Simulation summary

r2SCAN+U gives CoMn2O4 (I41/amd) (remark: the magnetic order is undecided) a magnetic moment of 0.00 μB/atom. In experiments on CoMn2O4 (spinel), the saturation moment per atom is 0.014 μB (4 K).
r2SCAN+rVV10 gives MgIn$_2$GeN$_4$ (Pmn2$_1$) a magnetic moment of 0.00 μB/atom.
r2SCAN predicts that Sr$_2$CuUS$_5$ (strontium copper uranium sulfide) (Cmc2$_1$) has a magnetic moment of 0.00 μB/atom.
r2SCAN gives Sr$_2$FeCo$_2$NiP$_4$ (P$\bar{4}$m2) a magnetic moment of 0.00 μB/atom.
r2SCAN+U predicts that Cu2MnSiO4 (I-42m) (remark: the magnetic order is undecided) has a magnetic moment of 0.62 μB/atom.
r2SCAN gives Ba$_2$NbO$_3$N (Pnma) a magnetic moment of 0.00 μB/atom.
r2SCAN gives CoGaAsO (P4/nmm) a magnetic moment of 0.00 μB/atom.
r2SCAN predicts that ScFe$_2$Si$_2$ (scandium iron silicide) (Pbcm) has a magnetic moment of 0.00 μB/atom.
r2SCAN predicts that CuIn$_2$AsSe$_2$ (I$\bar{4}$m2) has a magnetic moment of 0.00 μB/atom.
LAK predicts that Mn$_3$HgS$_2$Te$_2$ (P3m1) (remark: not the ground state) has a magnetic moment of 1.88 μB/atom.
r2SCAN+U gives CoPdF6 (R-3) a magnetic moment of 0.38 μB/atom.
r2SCAN predicts that Zr2Si (P-62m) has a magnetic moment of 0.00 μB/atom.
r2SCAN+rVV10 gives elpasolite Cs$_2$LiEuCl$_6$ a magnetic moment of 0.60 μB/atom.
r2SCAN gives CaCuP$_2$O$_7$ (P2$_1$/c) a magnetic moment of 0.00 μB/atom.
r2SCAN gives La$_4$Be$_5$B$_{11}$O$_{27}$F (P1) a magnetic moment of 0.00 μB/atom.
r2SCAN predicts that RbMgAlP$_2$ (rubidium magnesium aluminum phosphide) (P2$_1$/c) has a magnetic moment of 0.00 μB/atom.
r2SCAN predicts that Sr3Nb2As4 (Pmc21) has a magnetic moment of 0.00 μB/atom.
r2SCAN+rVV10 gives Ba$_6$AuAs$_2$ (barium gold arsenide) (C2/m) a magnetic moment of 0.00 μB/atom.
r2SCAN gives ordered ScMg$_{0.8}$Zn$_{0.2}$ (P4/mmm) a magnetic moment of 0.03 μB/atom.
vdW-DF-cx gives Y2GeTe7 (Cmm2) a magnetic moment of 0.00 μB/atom.
r2SCAN gives NaMoRe$_2$O$_6$ (sodium molybdenum rhenium oxide) (P6$_3$/mcm) a magnetic moment of 0.00 μB/atom.
r2SCAN+U+rVV10 gives KSrMnCl$_6$ (potassium strontium manganese chloride) (C2/c) a magnetic moment of 0.44 μB/atom.
r2SCAN gives intermetallic La$_2$YAu (P4mm) a magnetic moment of 0.00 μB/atom.
r2SCAN gives VFeCoGa (F-43m) a magnetic moment of 0.00 μB/atom.
r2SCAN gives intermetallic La$_5$Ga$_2$ (C2/c) a magnetic moment of 0.18 μB/atom.
r2SCAN+U predicts that MgMnGeO$_4$ (Imma) has a magnetic moment of 0.00 μB/atom.
r2SCAN+rVV10 gives Hg$_3$BeTe$_4$ (mercury beryllium telluride) (P$\bar{4}$3m) a magnetic moment of 0.00 μB/atom.
r2SCAN gives Co6H (P-3m1) a magnetic moment of 0.00 μB/atom.
r2SCAN+U gives BaCuInF7 (C2/c) a magnetic moment of 0.10 μB/atom.
PBEsol predicts that intermetallic Co$_3$Al$_2$ (R$\bar{3}$m) has a magnetic moment of 0.51 μB/atom.
r2SCAN gives Ba$_2$Ga$_3$Ge (barium gallium germanide) (P$\bar{6}$m2) a magnetic moment of 0.00 μB/atom.
r2SCAN+U gives MnSb4O12 (P1) a magnetic moment of 0.00 μB/atom.